DFT results

Co3 Mo1 W1 (space group Cc)
functional: HSE06
D(E) averaged from about 0.2 eV below to about 0.2 eV above E_F: 0.632 states/eV per atom

C15 HfZn2 (space group Fd-3m)
functional: r2SCAN
Hf spin moment magnitude (with SOC): 0.61 Bohr magnetons
total spin moment (SOC included): 1.04 μB per formula unit